DFT results

C12H24Cl2CuN4O18Sr2 [P-1] was studied in r2SCAN+rVV10, where its calculated E_g equals 1.58 eV.
IrCo₅Cr₂ [I4/mmm] was studied in HISS (remark: doubtful: the cell isn't fully relaxed), where its net magnetization equals 2.14 μB per atom.
Within r2SCAN+rVV10, SnBa₃N [P6₃/mmc] is found to have a shear modulus μ of 9 GPa and an elastic modulus of 25 GPa.
AgNiPt₄ [P4/mmm] (AFM stacking of FM (110) layers) was studied in BEEF-vdW (remark: doubtful: differences from other cells or methods may come from unequal k-meshes, smearings or other settings), where its DOS near E_F (about ±0.4 eV) equals 1.195 states/eV per atom.
Within r2SCAN with HSE06 band edges, H at an interstitial site in defect zinc-blende Si₃P₄ (defect formation energy minimized over growth conditions) is found to have a defect formation energy at mid-gap of 0.77 eV.
Sr3Cu4Al4 [I-43m] was studied in r²SCAN, where its absorption cross section per particle volume (C_abs/V) for a small sphere immersed in water, 400 to 700 nm equals 21 μm²/μm³ and its absorption cross section per particle volume (C_abs/V) for a small sphere immersed in water, 700 to 1350 nm equals 5.2 μm²/μm³.
Within r2SCAN+U, trinickel bis(orthophosphate) [Cmce] is found to have a ΔE_f of -1.97 eV atom⁻¹.
Within HSE06, PtZn₃Sm₄Ba₄O₁₅ [P6₃mc] (remark: 4f levels left out) is found to have a calculated E_g of 4.29 eV.
Within PET-OMAD-S (machine-learned potential), AlSc₂YN₄ [R3m] is found to have a G_VRH of 126.8 GPa, an E_VRH of 312.7 GPa, an elastic tensor component C11 of 374.2 GPa, an elastic tensor component C12 of 120.4 GPa, an elastic tensor component C13 of 89.75 GPa and an elastic tensor component C33 of 411.7 GPa.
Within r²SCAN, La₂SiO₄Te [Pbcm] (at T = 300 K) is found to have a percentage ratio of third-order to harmonic forces under classical thermal sampling of 15, a four-phonon percentage of the total scattering rate of heat-carrying phonons of 8 and a percentage of lattice thermal conductivity from wave-like tunnelling of 10.
Sn2Bi2STe4 [P-3m1] was studied in r2SCAN+rVV10, where its directionally averaged hole effective mass (harmonic mean) equals 0.137 mₑ.
Within r2SCAN+rVV10, non-crystalline SnO₂–ZnO–In₂O₃–GeO₂ (33.7 mol% SnO₂, 33.7 mol% ZnO, 16.3 mol% In₂O₃, 16.3 mol% GeO₂) (remark: a learned potential made the glass; this method failed its lab check; its conductivities tend to be low) is found to have an Allen-Feldman thermal conductivity at 100 K of 0.428 W/(m K), an Allen-Feldman thermal conductivity at 150 K of 0.555 W/(m K), an Allen-Feldman thermal conductivity at 200 K of 0.640 W/(m K), an Allen-Feldman thermal conductivity at 250 K of 0.699 W/(m K), an Allen-Feldman thermal conductivity at 400 K of 0.790 W/(m K) and an Allen-Feldman thermal conductivity at 500 K of 0.818 W/(m K).
Within HSE06, Ag vacancy in AgCuAl2Se4 [I-42m] is found to have a (0/-) charge transition level above the VBM of 0.14 eV and a (0/-) charge transition level below the CBM of 1.60 eV.
Within r2SCAN+rVV10 with HSE06 band edges, tetragonal AlInP₂(112) [zincblende (110)] covered by cubic Ba₂MgWO₆(110) is found to have a valence band discontinuity ΔE_v (positive if higher in Ba₂MgWO₆) of -2.75 eV and a conduction band discontinuity ΔE_c (positive if higher in Ba₂MgWO₆) of -0.65 eV.
B2Al3As4Sb [Imm2] was studied in LAK (remark: doubtful), where its directionally averaged hole effective mass (harmonic mean) equals 0.363 mₑ.
HgCu₂SiSe₃S [Cm] was studied in r²SCAN, where its C46 equals -0.7 GPa.